Computed values

Mo₃Ti (No. 71) by PBEsol+DMFT -> electronic specific-heat coefficient γ 7.132 mJ/(mol K²)